{"formula": "Ga4SeS5", "sg": "P1, triclinic", "xc": "r2SCAN+rVV10", "unit-cell volume [Å³]": 219.6, "number of formula units Z": 1}
{"formula": "MgAg2SiSe4", "sg": "I-4, tetragonal", "xc": "hybrid DFT (HSE06)", "unit-cell volume [Å³]": 404.3, "number of formula units Z": 2}
{"formula": "AgIn", "sg": "P-3m1, trigonal", "xc": "DFT (LDA)", "unit-cell volume (4 atoms) [Å³]": 79.74}
{"formula": "AcBi2O4I", "sg": "P4/mmm", "xc": "r2SCAN+rVV10", "unit-cell volume (Z = 1) [Å³]": 159.7, "volume per atom [Å³]": 19.96}
{"formula": "double perovskite barium zinc tungstate", "xc": "DFT-PBEsol", "unit-cell volume (40 atoms) [Å³]": 531.4}
{"formula": "TmZr5", "sg": "P-62m, hexagonal", "xc": "DFT (r2SCAN)", "unit-cell volume [Å³]": 145.7, "number of formula units Z": 1, "volume per atom [Å³]": 24.29}
{"formula": "Rb2Pt2Ge", "sg": "Immm, orthorhombic", "xc": "DFT (r2SCAN)", "unit-cell volume [Å³]": 262.1, "number of formula units Z": 2}
{"formula": "TiO2", "sg": "P3221", "xc": "DFT-PBEsol", "unit-cell volume [Å³]": 177.6, "number of formula units Z": 3, "volume per atom [Å³]": 19.73}
{"formula": "HfNb3S6", "sg": "P6322", "xc": "DFT (r2SCAN)", "unit-cell volume [Å³]": 376.0, "number of formula units Z": 2, "volume per atom [Å³]": 18.80}
{"formula": "Bi6Mg3Te2Br8", "sg": "P-1, triclinic", "xc": "DFT (r2SCAN)", "unit-cell volume [Å³]": 618.4, "number of formula units Z": 1}
{"formula": "MoSiP", "sg": "C2/m", "xc": "DFT (r2SCAN)", "unit-cell volume (12 atoms) [Å³]": 180.2}
{"formula": "Y2AgAuS4", "sg": "Pm", "xc": "r2SCAN+D3(BJ)", "unit-cell volume (8 atoms) [Å³]": 184.3}